At the r2SCAN+rVV10 level, RbIrHCl6 in Pm shows a net magnetic moment of 0.00 μB per atom.

At the r²SCAN level, MnNi5Zn2 in I4/mmm shows a net magnetic moment of 0.00 μB per atom.